Calculated properties

- Zn2Ga2Sn2BiSb5 [C2]: PBEsol formation energy per atom 0.00 eV atom⁻¹